With DFT-r2SCAN, we obtain for Sr3Pd4P4 (space group Pmmm, no. 47) a volume per atom of 19.8 Å³ per atom.

With DFT-r2SCAN, we obtain for the (10-11) surface of La3Cu2 (space group R-3) a work function φ of 3.01 eV.

Calculations on the (110) surface of Ti4Rh3 (space group I4/mmm) with DFT-r2SCAN yield a surface energy γ of 1.86 J/m^2.

Calculations on VFeCoGe (space group F-43m, no. 216) with SevenNet-l3i5 (machine-learned potential) yield a volume per atom of 11.9 Å³ per atom.

Calculations on Rb3CaV2F9 (space group P-3m1, no. 164) with r²SCAN+U yield an E_hull of 1 meV atom⁻¹ and a crystallographic density Dx of 4.05 g/cm3.

With LC-ωPBE, we obtain for ordered MgScMo0.5W0.5O4 (space group C2/m, no. 12) (remark: not the ground state; without LO-TO splitting) a highest phonon wavenumber at q = 0 (without LO–TO splitting) of 660 1/cm.

Calculations on Th3IrO4H5 (space group P4/mbm, no. 127) with r²SCAN+rVV10 yield a bulk modulus K of 151 GPa.

With r²SCAN+U, we obtain for AgCu2TeO6 (space group C2/c, no. 15) an E_hull of 102 meV atom⁻¹, a crystallographic density Dx of 5.61 g/cm3 and a formation energy E_f calculated with spin–orbit coupling (SOC) of -0.737 eV atom⁻¹.